{"formula": "triclinic Cs₂SrPu₃O₁₂", "sg": "#2", "xc": "r2SCAN+U", "magnetisation [T]": 0.074}
{"formula": "ScZrGa", "sg": "P4/nmm", "xc": "PBEsol", "lowest optical phonon at the zone centre (negative if imaginary) [cm⁻¹]": 70.94, "resistivity from phonons at 300 K (in the basal plane) [μΩ cm]": 37.56, "resistivity from phonons at 300 K (along c) [μΩ cm]": 109.7, "electron-phonon coupling constant λ": 0.364, "electrons' mean free path at 300 K [nm]": 4.141}
{"formula": "rock-salt TiN", "sg": "#225", "xc": "vdW-DF3-opt2", "magnetic moment [μB/atom]": 0.00}
{"formula": "orthorhombic RuOF₂", "sg": "#65", "xc": "r2SCAN", "mean surface energy of the equilibrium shape [J/m²]": 0.66, "share of the equilibrium shape on its main form of face [%]": 38, "flatness of the equilibrium shape": 1.19}
{"formula": "C21H16O2S", "sg": "P1", "xc": "r2SCAN+rVV10", "electron effective mass [m_e]": 14.00}
{"formula": "tetragonal ScPdAgAu", "sg": "#119", "xc": "r2SCAN", "unscreened plasma energy of free electrons [eV]": 4.49, "least unscreened plasma energy over polarisations [eV]": 4.32, "lowest plasmon [eV]": 10.10, "sunlight absorbed by an opaque piece [%]": 46, "daylight through a 10 nm film [%]": 27, "width of hyperbolic range [eV]": 0.00}
{"formula": "monoclinic Tl₂CePuS₄", "sg": "#10", "xc": "r2SCAN+rVV10", "energy above hull [meV/atom]": 1, "cohesive energy [eV/atom]": 4.73, "density [g/cm³]": 6.94, "formation energy with spin-orbit coupling [eV/atom]": -1.548}
{"formula": "Ca2Pt4CuP3", "sg": "P-4m2", "xc": "r2SCAN", "reflectance (450 nm) [%]": 45, "reflectance (550 nm) [%]": 46, "reflectance (633 nm) [%]": 46, "reflectance (650 nm) [%]": 46}